DFT results

cubic HgNi3O4 in Pm-3n, cubic was studied in r²SCAN, where its unit cell volume equals 163.6 Å³, its number of formula units Z equals 2 and its volume per atom equals 10.23 Å³. SbS2 in C2/m was studied in rVV10, where its unit cell volume equals 591.0 Å³, its number of atoms in the cell equals 24 and its volume per atom equals 24.63 Å³. tetragonal Lu2Ba3O7 in I4/mmm, tetragonal was studied in r2SCAN+D3(BJ)-ATM, where its unit cell volume (Z = 2) equals 397.7 Å³. trigonal ZnCdSe2 in P3m1, trigonal was studied in GGA-PBEsol, where its unit cell volume equals 100.8 Å³, its number of formula units Z equals 1 and its volume per atom equals 25.20 Å³. orthorhombic FeMnSi8 in Cmmm, orthorhombic was studied in BEEF-vdW, where its unit cell volume (Z = 2) equals 288.3 Å³. Within r2SCAN+rVV10, antiperovskite Ca3NBi is found to have a unit cell volume (Z = 1) of 116.0 Å³. rhombohedral K2ClBr in R-3m, rhombohedral was studied in GGA-PBEsol, where its unit cell volume (hexagonal axes) equals 393.3 Å³ and its number of formula units Z equals 3. Within GGA-PBEsol, tetragonal GaIn4N5 in I-4, tetragonal is found to have a unit cell volume of 291.4 Å³, a number of formula units Z of 2 and a volume per atom of 14.57 Å³. Lu3Y3MoSb2 in P-62m was studied in r²SCAN, where its unit cell volume (Z = 1) equals 242.2 Å³. Within r2SCAN+rVV10, orthorhombic AgSi3As5 in C2221, orthorhombic is found to have a unit cell volume of 785.2 Å³ and a number of formula units Z of 4. tetragonal ordered Sr0.5Ca0.5HfO3 in P4/mmm, tetragonal was studied in SevenNet-l3i5+D3(BJ) (machine-learned potential), where its unit cell volume equals 138.0 Å³, its number of atoms in the cell equals 10 and its volume per atom equals 13.80 Å³. Within WC, monoclinic ordered Ga0.5Al0.5 in Cm, monoclinic is found to have a unit cell volume (12 atoms) of 204.2 Å³. Within r2SCANh, triclinic RhAl16Ag15Se24S8 in P1, triclinic is found to have a unit cell volume of 1504 Å³ and a number of formula units Z of 1. Within r2SCAN+U, tetragonal Ti3Ac2O9 in P4/mmm, tetragonal is found to have a unit cell volume (14 atoms) of 183.8 Å³. Within r²SCAN, cubic ReWV6 in Pm-3, cubic is found to have a unit cell volume (Z = 1) of 111.4 Å³. Within r²SCAN, Pb4Se3Te in P4/mmm is found to have a unit cell volume of 247.4 Å³, a number of atoms in the cell of 8 and a volume per atom of 30.93 Å³.